Calculated properties

r2SCAN+U+rVV10 predicts that Cl6 Mo1 Sn1 [#3] has a formation energy per atom of -1.17 eV per atom.

HSE06 gives MgHfN2 [I41/amd] a formation energy per atom of -1.54 eV per atom.

r2SCAN+rVV10 predicts that Cl6 Cr1 Sr2 [#12] has a formation energy per atom of -2.40 eV per atom.

r²SCAN predicts that RbCaRhH6 [F-43m] has a formation energy per atom of -0.47 eV per atom.

TPSS gives ordered In₀.₅Ga₀.₅Se [#160] (remark: doubtful: it includes the strain energy of another functional's geometry) a formation energy per atom of -0.52 eV per atom.

rev-vdW-DF2 predicts that Hf2TiN3 [P-3m1] (remark: doubtful: it includes the strain energy of another functional's geometry) has a formation energy per atom of -2.06 eV per atom.

r2SCAN+U+rVV10 predicts that Br5 Mn1 Ru1 [#12] has a formation energy per atom of -0.74 eV per atom.

r2SCAN+rVV10 gives Cs1 Cu2 S2 [#140] a formation energy per atom of -0.63 eV per atom.

PBEsol gives TlInS₂ (thallium indium disulfide) [#140] a formation energy per atom of -0.51 eV per atom.

rSCAN predicts that KZnP [P63/mmc] (remark: doubtful: it includes the strain energy of another functional's geometry) has a formation energy per atom of -0.58 eV per atom.

r2SCAN+rVV10 gives Ga3 Sb1 Te2 [#156] a formation energy per atom of -0.31 eV per atom.

r2SCAN+U predicts that Cu1 F6 Fe2 [#2] has a formation energy per atom of -2.25 eV per atom.

r²SCAN gives MgZrF₆ (magnesium hexafluorozirconate) [#225] a formation energy per atom of -3.97 eV per atom.

PET-OMAD-S (machine-learned potential) gives C2 Nb1 Ti1 [#141] a formation energy per atom of -0.82 eV per atom.

PBE predicts that CsK2Cu3As2 [R-3m] has a formation energy per atom of -0.32 eV per atom.

r2SCAN+rVV10 predicts that Be1 I1 Sc1 [#164] has a formation energy per atom of -0.69 eV per atom.